Calculations on the silver bismuth scandium sulfide AgBi2ScS5 (space group Cmc2_1, No. 36) with r2SCAN yield a volume of 24 Å³/atom.

Calculations on the (0001) face of Ca3N2 (tricalcium dinitride) (space group R-3c, No. 167) (terminated by N over 3 Ca, from the bulk band edges) with r2SCAN yield a surface electron affinity of 1.5 eV.

Calculations on the barium bismuth oxide Ba3BiO6 (space group P2_1/c, No. 14) with r2SCAN yield a volume of 18 Å³/atom.

Calculations on the barium platinum selenide Ba2PtSe (space group R-3m, No. 166) (300 K) with r2SCAN+rVV10 yield a lattice thermal conductivity within one 100 nm grain (a) of 2.3 W/(m K), a lattice thermal conductivity within one 100 nm grain (b) of 2.3 W/(m K) and a lattice thermal conductivity within one 100 nm grain (c) of 2.1 W/(m K).

With r2SCAN+rVV10 with HSE06 band edges, we obtain for hexagonal AlN(10-10) on a tetragonal YVO4(110) substrate a valence offset (film less substrate) of 2.23 eV and a conduction offset (film less substrate) of 3.42 eV.

With PET-OMAD-S (machine-learned potential), we obtain for LiIn2SbTe2 (space group I-4m2) (+1.5% biaxial strain in the (110) plane) a lowest optical phonon at the zone centre (negative if imaginary) of 38.83 cm⁻¹.

With PET-MAD-S 1.6+D3(BJ) (machine-learned potential), we obtain for Li2CaMgBr4Cl2 (space group P1, No. 1) (+2% [010] uniaxial strain, lateral dimensions fixed) an energy relative to the unstrained cell of 1.466 meV/atom and a uniaxial stress, positive in tension of 0.944 GPa.

Calculations on CeGaO3 (cerium gallate) (space group Pm-3m, No. 221) with LDA yield a net moment of 0.2 μB/atom.

Calculations on Cu3TaSe3S (space group R3m) with r2SCAN yield a rms displacement at 298 K (Cu, c) of 0.124 Å, a rms displacement at 298 K (Cu, perpendicular to c) of 0.119 Å, a rms displacement at 298 K (Ta, c) of 0.082 Å, a rms displacement at 298 K (Ta, perpendicular to c) of 0.080 Å, a rms displacement at 298 K (Se, c) of 0.106 Å and a rms displacement at 298 K (Se, perpendicular to c) of 0.098 Å.

With r2SCAN+rVV10 shifted to the HSE06 gap, we obtain for RaGa2Po4 (space group I422, No. 97) a theoretical onset above band gap of 1.27 eV, an onset of direct absorption at 10 per μm of 2.03 eV, a direct absorption at 589 nm of 19 per μm and an efficiency of an ideal solar cell 0.5 μm thick by direct absorption of 5.0 %.

Calculations on La2IrGa10 (space group I4/mmm) with r2SCAN yield an interband ε2 (0.5 eV) of 93, an interband ε2 (0.75 eV) of 59, an interband ε2 (1 eV) of 29, an interband ε2 (1.25 eV) of 27, an interband ε2 (1.5 eV) of 27 and an interband ε2 (2 eV) of 29.

Calculations on the lanthanum gold nitride LaAuN (space group P4/nmm, No. 129) with r2SCAN yield an interband ε2 (3 eV) of 7.3 and an interband ε2 (5 eV) of 7.8.

With r2SCAN+rVV10, we obtain for GaAs (gallium monoarsenide) (space group P4_2/mnm, No. 136) a nearest neighbours (Ga–As) of 2.43 Å.

With r2SCAN + spin-orbit coupling, we obtain for electrons in SrHfGeO5 (space group C2/c) a Seebeck coefficient at 900 K (doping 1e+18 per cm³) of -537 μV/K, a Seebeck coefficient at 900 K (doping 1e+19 per cm³) of -341 μV/K and a Seebeck coefficient at 900 K (doping 1e+20 per cm³) of -159 μV/K.

Calculations on the lanthanum gold oxide La6Au2O (space group P2_1/c, No. 14) with r2SCAN yield an energy above hull of 36 meV/atom, a cohesive energy of 4.76 eV/atom, a density of 7.76 g/cm³ and a formation energy with spin-orbit coupling of -1.085 eV/atom.

Calculations on I4/mmm In(101) on P63/mmc Ti2AlC(0001) with r2SCAN+rVV10 yield a work of separation of 3.01 J/m², a shortest distance across of 2.87 Å and a contact potential of -0.822 eV.

With r2SCAN+rVV10, we obtain for C3H9B3Cl9N3Si3 (space group R3c, No. 161) an electron mass (in the ab plane) of 0.75 m_e and an electron mass (along c) of 0.86 m_e.

With r2SCAN, we obtain for Zr2NbIr (space group P4/mmm) a mean Bader basin volume (Zr) of 14.5 Å³, a mean Bader basin volume (Nb) of 19.7 Å³ and a mean Bader basin volume (Ir) of 25.7 Å³.

Calculations on ordered BaAu3In0.5Al0.5 (space group C2/m, No. 12) with r2SCAN yield a plasma frequency of 3.50 eV, a rms Fermi velocity of 5.79 ×10⁵ m/s, a resistivity times mean free path of 24.7 ×10⁻¹⁶ Ω m², a lowest plasma frequency of 3.01 eV, a highest plasma frequency of 3.75 eV and a resistivity times mean free path along best axis of 22.0 ×10⁻¹⁶ Ω m².

With r2SCAN, we obtain for the Y-Co-Ga compound YCoGa2 (space group Pnma, No. 62) a mean Bader charge (Y) of 1.60 e, a mean Bader charge (Co) of -0.75 e and a mean Bader charge (Ga) of -0.42 e.

Calculations on the Cu-Au-Zn compound Cu5Au2Zn5 (space group C2/m, No. 12) with r2SCAN yield a width of hyperbolic range of 0.00 eV and a mean interband ε2 from 800 to 2500 nm of 22.

With PET-OMat-S (machine-learned potential), we obtain for the Cr-Al compound CrAl (space group Cmcm, No. 63) an energy of formation of 0.1 eV/atom.

With r2SCAN+U, we obtain for Ti3Ta2V4WO20 (space group Cmm2, No. 35) (remark: the magnetic order is undecided) a largest atomic moment of 1.52 μB, a magnetisation of 0.14 T and a lead of parallel spins over the best other order of -9 meV per magnetic atom.

Calculations on a dilute solid solution of indium in θ-copper dialuminide (space group I4/mcm, No. 140) with r2SCAN (remark: it replaces Al) yield a heat of solution at saturation of 0.66 eV and a change of volume of 7.8 Å³ per solute atom.